Calculated properties

- InPS4 [C2/m, monoclinic]: r2SCAN+rVV10 shear modulus 15.0 GPa, elastic modulus 38.0 GPa, Poisson's ratio ν 0.27, crystallographic density Dx 3.33 g/cm3, bulk modulus B 22.7 GPa, universal elastic anisotropy (AU) 2.2 [lab value: InPS4 (tetragonal, I-4): density = 3.16 g/cm³]
- Na2Fe(HPO3)2 [Pnma]: r2SCAN+U formation energy from the elements -1.95 eV per atom
- Sn5Co2Y4 [C2/m, monoclinic], +1% isotropic strain within the (010) plane: DFT-PBEsol volume 22.7 A^3/atom
- SrPdAl3 [Pnma]: DFT-r2SCAN Pd quadrupolar coupling constant CQ (absolute value) 45.0 MHz, highest NQR transition frequency for Pd 13.3 MHz
- junction between Ge0.375Si0.625 and Si0.78125Ge0.09375Sn0.125 (substrate: Si0.25Ge0.75(001)): HSE06 + SOC CBO (Si0.78125Ge0.09375Sn0.125 − Ge0.375Si0.625) 0.041 eV, VBO (Ge0.375Si0.625 − Si0.78125Ge0.09375Sn0.125) 0.025 eV, theoretical Eg(Si0.625Ge0.375) 0.765 eV, theoretical Eg(Si0.78125Ge0.09375Sn0.125) 0.832 eV
- MoNbS3 [P21/m, monoclinic]: DFT-r2SCAN Nb 4d PDOS per atom integrated over occupied states 4.1, barycentre of the filled part of the Nb 4d band referenced to the Fermi energy -3.23 eV, Mo 4d PDOS per atom integrated over occupied states 5.1, barycentre of the filled part of the Mo 4d band referenced to the Fermi energy -3.54 eV, S 3p PDOS per atom integrated over occupied states 4.4, barycentre of the filled part of the S 3p band referenced to the Fermi energy -4.38 eV
- WYN3 [C2/c, monoclinic], Y_i: DFT-HSE06 (remark: further charges may be stable) transition level ε(+3/+2) measured from the VBM 2.30 eV, transition level ε(+3/+2) measured down from the CBM 1.08 eV, transition level ε(+2/+1) measured from the VBM 2.39 eV, transition level ε(+2/+1) measured down from the CBM 0.99 eV
- CuFeMn2N [P4/mmm, tetragonal]: r2SCAN + SOC μ_orb of Cu (spins ∥ c) 0.015 μ_B, μ_orb of Cu (spins ∥ a) 0.016 μ_B
- MnNi2Pd6 [C2/m]: DFT-r2SCAN Mn 3d PDOS per atom integrated over occupied states 5.5, barycentre of the filled part of the Mn 3d band referenced to the Fermi energy -2.80 eV, Ni 3d PDOS per atom integrated over occupied states 8.7, barycentre of the filled part of the Ni 3d band referenced to the Fermi energy -2.11 eV, Pd 4d PDOS per atom integrated over occupied states 9.3, barycentre of the filled part of the Pd 4d band referenced to the Fermi energy -2.84 eV
- Pt6MoNb [Pmm2, orthorhombic]: DFT-r2SCAN shear modulus 101 GPa, elastic modulus 270 GPa, Poisson's ratio ν 0.34, crystallographic density Dx 18.3 g/cm3, bulk modulus B 280 GPa, universal elastic anisotropy (AU) 0.54
- C2/m CuAl(10-1) on C2/c Y2SiO5(11-1): r2SCAN+rVV10 (remark: this method failed a lab check: work of separation) work of separation (WoS) 1.54 J/m^2
- monoclinic HfO2 [P21/c, monoclinic], Sc_Hf–Sc_Hf complex: DFT-r2SCAN complex binding energy (Sc_Hf (q = -1) + Sc_Hf (q = -1) -> (Sc_Hf–Sc_Hf) (q = -2), positive means attraction) -0.18 eV
- amorphous SiO2, Re on Si's site, mean over sites: DFT-HSE06 (remark: this method failed its lab check; a learned potential made the glass; HSE06 spreads holes too much in silica) transition level ε(+2/+1) measured from the VBM 1.16 eV, transition level ε(+2/+1) measured down from the CBM 6.33 eV, transition level ε(+1/0) measured from the VBM 3.56 eV, transition level ε(+1/0) measured down from the CBM 3.93 eV, transition level ε(0/-1) measured from the VBM 5.52 eV, transition level ε(0/-1) measured down from the CBM 1.97 eV
- BaYMn2O5 [P4/mmm]: r2SCAN+U O 2p PDOS per atom integrated over occupied states 5.1, barycentre of the filled part of the O 2p band referenced to the Fermi energy -4.16 eV
- AlCd2AgTe4 [I-42m, tetragonal], V_Al, at the allowed chemical potentials that minimize its formation energy: r2SCAN+rVV10 with HSE06 band edges charge-state +3 formation energy (EF at the VB maximum) 1.83 eV, charge-state +2 formation energy (EF at the VB maximum) 1.80 eV, charge-state 0 formation energy (EF at the VB maximum) 1.85 eV, charge-state -1 formation energy (EF at the VB maximum) 2.53 eV, charge-state -2 formation energy (EF at the VB maximum) 3.38 eV, charge-state -3 formation energy (EF at the VB maximum) 4.71 eV
- YFe2B2 [I4/mmm]: DFT-r2SCAN ωp 3.43 eV, root mean square (RMS) electron velocity on the Fermi surface 4.07 ×10⁵ m/s, figure of merit ρ0λ 20.4 ×10⁻¹⁶ Ω m², plasma frequency along the direction where it is lowest 3.30 eV, highest plasma frequency ωp in any direction 3.67 eV, resistivity–mean free path product along the best axis 19.5 ×10⁻¹⁶ Ω m²
- InAuSm [P-62m, hexagonal]: DFT-r2SCAN reflectivity (450 nm) 50 %, reflectivity (550 nm) 52 %, reflectivity (633 nm) 55 %, reflectivity (650 nm) 54 %
- BeMg2Cl6 [C2/c, monoclinic]: r2SCAN+rVV10 energy above the hull (EAH) 94 meV/atom, E_coh per atom 3.67 eV per atom, crystallographic density Dx 2.04 g/cm3
- IrSe2 [Pnma, orthorhombic]: DFT-HSE06 theoretical Eg (with SOC) 0.00 eV [lab value: IrSe2 (orthorhombic, Pnma): optical gap = 1.0 eV (polycrystal, p-type, approximate value)]
- ScAl3N4(010) [wurtzite (11-20)] grown on NaMgF3(010): r2SCAN+rVV10 with HSE06 band edges VBO (ScAl3N4 − NaMgF3) 4.26 eV, CBO (ScAl3N4 − NaMgF3) -0.31 eV
- InMg2PN4 [Pmn21, orthorhombic]: GW (G0W0@r2SCAN) theoretical energy gap 3.63 eV
- La5Ru3Al2 [I213], dilute Sn solute: DFT-r2SCAN (remark: it replaces Al; with a chemical potential of -1.09 eV for the replaced atom) enthalpy of solution from the pure element -1.50 eV
- W3Te4Se2 [P-6m2]: DFT-HSE06 theoretical smallest direct band-gap energy Eg,dir 0.71 eV, theoretical Eg (with SOC) 0.36 eV, theoretical minimum vertical band gap in the presence of SOC 0.36 eV
- C12H12N10O10S2Zn [P-1, triclinic]: r2SCAN+rVV10 (remark: without LO-TO splitting) ω_max(Γ) 3272 1/cm
- CrMnSi4 [P2]: DFT-r2SCAN theoretical smallest direct band-gap energy Eg,dir 0.28 eV
- AgC4N3 [Ima2, orthorhombic]: HSE06+BSE Eb^exc of the direct-exciton ground state 1.819 eV, photon energy of the first optically allowed exciton resonance 4.009 eV, refractive index at 589 nm including excitonic effects 2.074
- URa4N4 [C2/m, monoclinic]: r2SCAN+rVV10 theoretical Eg (with SOC) 0.00 eV
- Mg2GeSe4 [Pnma, orthorhombic]: r2SCAN's bands fitted to HSE06's (with spin-orbit coupling) band-gap energy of the bands employed, from HSE06 with spin-orbit coupling (SOC) 2.28 eV
- La4SnAsTe2 [P2/m]: r2SCAN+rVV10 shear modulus 33.4 GPa, elastic modulus 84.3 GPa, Poisson's ratio ν 0.26, crystallographic density Dx 6.27 g/cm3, bulk modulus B 59.0 GPa, universal elastic anisotropy (AU) 1.7
- Al2NiSr(11-20) surface [R3m, rhombohedral], 4.2 Å thick film: DFT-HSE06 (remark: doubtful: it includes the strain energy of another functional's geometry) E_surf 1.04 J/m^2
- ZrHfN2 [P63/mmc, hexagonal], spin-orbit: if heavy: Ziman's formula (on r2SCAN's electron-phonon coupling, with PBEsol's spin-orbit correction) (1/ρ)(dρ/dT) of the phonon-limited resistivity at 300 K in r2SCAN with any SOC correction 0.457 % per K
- FeIr3 [Cmcm, orthorhombic], -1% isotropic strain within the (001) plane: DFT-PBEsol magnetic moment 0.00 μB per atom